Calculated properties

As2Se2S in P1 was studied in HSE06+D3, where its volume of the conventional unit cell equals 120.6 Å³ and its number of atoms in the cell equals 5.
Within PBE, CuSn3 in C2/m is found to have a volume of the conventional unit cell of 196.7 Å³ and a number of formula units Z of 2.
Within PET-OMat-S (machine-learned potential), TeO2 in C2 is found to have a volume of the conventional unit cell (Z = 4) of 198.8 Å³ and a volume per atom of 16.57 Å³.
MgFeTi(PO₄)₃ in R3c was studied in r2SCAN+U, where its volume of the conventional unit cell (hexagonal axes) equals 1298 Å³, its number of atoms in the cell equals 108 and its volume per atom equals 12.02 Å³.
LaNpN₃ in Pnma was studied in r2SCAN, where its volume of the conventional unit cell equals 298.4 Å³ and its number of atoms in the cell equals 20.
VPdP8 in P-31c was studied in r2SCAN, where its volume of the conventional unit cell (Z = 2) equals 309.2 Å³.
Mo4SSe6Te in Pm was studied in GFN1-xTB (tight binding) (remark: doubtful: it relaxed to a cell whose proportions differ from the given one's by over 8%), where its volume of the conventional unit cell (12 atoms) equals 238.0 Å³.
Within r2SCAN, Ba₂Pd₄InAs₃ in P4̄m2 is found to have a volume of the conventional unit cell of 218.1 Å³ and a number of atoms in the cell of 10.
Within r2SCAN+rVV10, TiMoBr₆ in F222 is found to have a volume of the conventional unit cell of 1788 Å³, a number of formula units Z of 8 and a volume per atom of 27.94 Å³.
Within r2SCAN, Sc₄RuPt₃ in I4/mmm is found to have a volume of the conventional unit cell of 276.6 Å³ and a number of atoms in the cell of 16.
Rb₂Zn₃BeF₁₂ in R3̄m was studied in r2SCAN, where its volume of the conventional unit cell (hexagonal axes, Z = 3) equals 735.5 Å³ and its volume per atom equals 13.62 Å³.
Ba₃PtN in Pnma was studied in r2SCAN+rVV10, where its volume of the conventional unit cell (20 atoms) equals 565.4 Å³ and its volume per atom equals 28.27 Å³.
Within PBEsol, Ag₂CuAsTe₄ in I4̄ is found to have a volume of the conventional unit cell of 460.3 Å³ and a number of atoms in the cell of 16.
Within LDA, Mg₂Y₄Ni₂CuAg in Amm2 is found to have a volume of the conventional unit cell of 400.8 Å³ and a number of formula units Z of 2.
HfCoNiSi₂ in I4̄m2 was studied in r2SCAN+rVV10, where its volume of the conventional unit cell equals 132.3 Å³, its number of atoms in the cell equals 10 and its volume per atom equals 13.23 Å³.
YNi₃CuAl in P2/m was studied in r2SCAN, where its volume of the conventional unit cell equals 84.78 Å³ and its number of formula units Z equals 1.
Within r2SCAN+rVV10, C₁₄H₂₄F₄N₄Ti in P1̄ is found to have a volume of the conventional unit cell (47 atoms) of 389.2 Å³ and a volume per atom of 8.280 Å³.
ZrSn₂ in Fddd was studied in PBEsol, where its volume of the conventional unit cell (24 atoms) equals 531.6 Å³.
Within r2SCAN, Ni2Cu2Zn3Sn in Pn-3m is found to have a volume of the conventional unit cell (Z = 2) of 209.0 Å³.
ZnSbAs₂ in Cm was studied in SG4, where its volume of the conventional unit cell (Z = 2) equals 171.0 Å³.
NaNi₃O₆ in Pmm2 was studied in r2SCAN+U+rVV10, where its volume of the conventional unit cell equals 446.8 Å³ and its number of atoms in the cell equals 40.
Within PBEsol, Cs₂ZnCl₃F₂ in Amm2 is found to have a volume of the conventional unit cell (16 atoms) of 417.6 Å³.
Cu2ZnGeTe2S2 in Fmm2 was studied in r2SCAN, where its volume of the conventional unit cell (Z = 4) equals 724.2 Å³.
Within vdW-DF-C09, LaCu in Pm3̄m is found to have a volume of the conventional unit cell (Z = 1) of 44.79 Å³ and a volume per atom of 22.39 Å³.